Calculated properties

crystal & symmetry & functional & result \\
\hline
BNiSb$_2$ & Cmmm & r2SCAN+rVV10 & unit cell volume 1452 Å³; number of atoms in the cell 80 \\
Cl$_7$CsLaY & Cmcm & r2SCAN+rVV10 & volume of the unit cell (80 atoms) 2282 Å³; volume per atom 28.53 Å³ \\